## BaAg₃In (I4mm, #107)
r2SCAN results
cell volume (10 atoms): 261.9 Å³

## Ni₃HfB₂O₈ (P2₁/c, #14)
r²SCAN+U results
cell volume: 267.4 Å³
number of atoms in the cell: 28

## SnPb₃Se₃Te (P4mm, #99)
rev-vdW-DF2 results
cell volume: 241.8 Å³
number of atoms in the cell: 8

## ordered AlP₀.₄As₀.₂Sb₀.₄ (Cm, #8)
PET-OMAD-S (machine-learned potential) results
cell volume (40 atoms): 960.2 Å³

## La₆ZnAlC₂ (P4/mmm, #123)
SevenNet-l3i5 (machine-learned potential) results
cell volume (10 atoms): 282.8 Å³

## WIr₃ (Pm3̄m, #221)
PBE results
cell volume (Z = 1): 59.04 Å³

## Cu₂CoGeSe₄ (I4̄2m, #121)
PET-OMat-S (machine-learned potential) results
cell volume: 352.2 Å³
number of formula units Z: 2

## MgSc₂O (R3̄m, #166)
optB86b-vdW results
cell volume (hexagonal axes, Z = 3): 204.8 Å³

## InGa4P3As2 (Imm2)
GFN1-xTB (tight binding) results
cell volume (20 atoms): 466.7 Å³

## TaRh₄Zn₃ (P4/mmm, #123)
r2SCAN results
cell volume: 111.0 Å³
number of formula units Z: 1
volume per atom: 13.87 Å³

## Rb₄Cd₄O₂SeS₃ (P1, #1)
HSE06 results
cell volume: 368.5 Å³
number of atoms in the cell: 14

## Na₈Li₂₅F₃₃ (P3̄m1, #164)
r²SCAN+rVV10 results
cell volume (66 atoms): 580.8 Å³